Simulation summary

Ba2SrY3Ag3In3 (space group Imm2)
functional: BLYP
remark: doubtful: it includes the strain energy of another functional's geometry
formation energy per atom: -0.33 eV atom⁻¹

In2CoZr6 (space group P-62m, no. 189)
functional: r²SCAN
formation energy per atom: -0.30 eV atom⁻¹

FeTlKBr5 (space group C2/c, no. 15)
functional: r2SCAN+U+rVV10
formation energy per atom: -1.02 eV atom⁻¹

TiZr3Hf4 (space group Pmn2_1, no. 31)
functional: PBEsol
formation energy per atom: 0.02 eV atom⁻¹